Calculations on TiSiC2 in P63mc with PET-OMAD-S (machine-learned potential) yield a unit cell volume (Z = 2) of 93.09 Å³.

With MACE-MPA-0+D3(BJ) (machine-learned potential), we obtain for YScTa2O8 in P2 a cell volume (12 atoms) of 147.9 Å³.